{"formula": "Rb2GeBr2F4", "sg": "I4/mmm", "xc": "r2SCAN+rVV10", "electron density-of-states effective mass [m₀]": 0.67, "effective DOS Nc (T = 300 K) [cm⁻³]": 1.4e+19, "energy difference between the first and second conduction bands [eV]": 2.25, "mh* [m₀]": 5.5, "hole DOS effective mass [m₀]": 8.0, "effective DOS Nv (T = 300 K) [cm⁻³]": 5.7e+20}
{"formula": "Mn5Si2O10", "sg": "P21/c, No. 14", "xc": "r2SCAN+U", "electron density-of-states effective mass [m₀]": 6.4, "effective DOS Nc (T = 300 K) [cm⁻³]": 4.1e+20, "energy distance to the next-lowest conduction band with the same spin orientation [eV]": 0.01, "mh* [m₀]": 9.4, "hole DOS effective mass [m₀]": 12, "effective DOS Nv (T = 300 K) [cm⁻³]": 1e+21}
{"formula": "C18H15Cl3O2", "sg": "P-1, No. 2", "xc": "r2SCAN+rVV10", "electron density-of-states effective mass [m₀]": 6.5, "effective DOS Nc (T = 300 K) [cm⁻³]": 4.1e+20, "energy difference between the first and second conduction bands [eV]": 0.00, "mh* [m₀]": 3.7, "hole DOS effective mass [m₀]": 5.8, "effective DOS Nv (T = 300 K) [cm⁻³]": 3.5e+20}
{"formula": "PdClF2", "sg": "P1, No. 1", "xc": "DFT (r2SCAN)", "electron density-of-states effective mass [m₀]": 5.4, "effective DOS Nc (T = 300 K) [cm⁻³]": 3.1e+20, "energy distance to the next-lowest conduction band with the same spin orientation [eV]": 0.13, "mh* [m₀]": 1.1, "hole DOS effective mass [m₀]": 3.3, "effective DOS Nv (T = 300 K) [cm⁻³]": 1.5e+20}
{"formula": "kesterite Cu2MgSnSe4", "xc": "DFT (r2SCAN)", "electron density-of-states effective mass [m₀]": 0.076, "effective DOS Nc (T = 300 K) [cm⁻³]": 5.2e+17, "energy difference between the first and second conduction bands [eV]": 1.57, "mh* [m₀]": 0.91, "hole DOS effective mass [m₀]": 1.6, "effective DOS Nv (T = 300 K) [cm⁻³]": 5.1e+19}
{"formula": "RbLiMnBr4", "sg": "P21/m, No. 11", "xc": "r2SCAN+U+rVV10", "electron density-of-states effective mass [m₀]": 0.51, "effective DOS Nc (T = 300 K) [cm⁻³]": 9e+18, "energy distance to the next-lowest conduction band with the same spin orientation [eV]": 0.16, "mh* [m₀]": 1.6, "hole DOS effective mass [m₀]": 3.8, "effective DOS Nv (T = 300 K) [cm⁻³]": 1.9e+20}
{"formula": "Na4InRh3O8", "sg": "R-3m, No. 166", "xc": "DFT (r2SCAN)", "electron density-of-states effective mass [m₀]": 2.0, "effective DOS Nc (T = 300 K) [cm⁻³]": 7.2e+19, "energy difference between the first and second conduction bands [eV]": 0.19, "mh* [m₀]": 3.4, "hole DOS effective mass [m₀]": 6.6, "effective DOS Nv (T = 300 K) [cm⁻³]": 4.3e+20}
{"formula": "Cs2RbOF", "sg": "Cmcm", "xc": "r2SCAN+rVV10", "electron density-of-states effective mass [m₀]": 0.43, "effective DOS Nc (T = 300 K) [cm⁻³]": 7.1e+18, "energy difference between the first and second conduction bands [eV]": 1.31, "mh* [m₀]": 5.5, "hole DOS effective mass [m₀]": 8.1, "effective DOS Nv (T = 300 K) [cm⁻³]": 5.8e+20}
{"formula": "DyScO2Se", "sg": "P21/m, No. 11", "xc": "DFT (r2SCAN)", "electron density-of-states effective mass [m₀]": 1.3, "effective DOS Nc (T = 300 K) [cm⁻³]": 3.6e+19, "energy difference between the first and second conduction bands [eV]": 0.00, "mh* [m₀]": 0.77, "hole DOS effective mass [m₀]": 2.1, "effective DOS Nv (T = 300 K) [cm⁻³]": 7.5e+19}
{"formula": "BaGeF6", "sg": "R-3, No. 148", "xc": "DFT (r2SCAN)", "electron density-of-states effective mass [m₀]": 0.62, "effective DOS Nc (T = 300 K) [cm⁻³]": 1.2e+19, "energy difference between the first and second conduction bands [eV]": 3.17, "mh* [m₀]": 5.9, "hole DOS effective mass [m₀]": 6.2, "effective DOS Nv (T = 300 K) [cm⁻³]": 3.8e+20}
{"formula": "Cs3Sb2(NO3)3F6", "sg": "C2/c, No. 15", "xc": "DFT (r2SCAN)", "electron density-of-states effective mass [m₀]": 7.6, "effective DOS Nc (T = 300 K) [cm⁻³]": 5.2e+20, "energy difference between the first and second conduction bands [eV]": 0.00, "mh* [m₀]": 6.7, "hole DOS effective mass [m₀]": 6.9, "effective DOS Nv (T = 300 K) [cm⁻³]": 4.6e+20}
{"formula": "Gd2W4O15", "sg": "P-1, No. 2", "xc": "DFT (r2SCAN)", "electron density-of-states effective mass [m₀]": 11, "effective DOS Nc (T = 300 K) [cm⁻³]": 8.8e+20, "energy distance to the next-lowest conduction band with the same spin orientation [eV]": 0.01, "mh* [m₀]": 13, "hole DOS effective mass [m₀]": 12, "effective DOS Nv (T = 300 K) [cm⁻³]": 1e+21}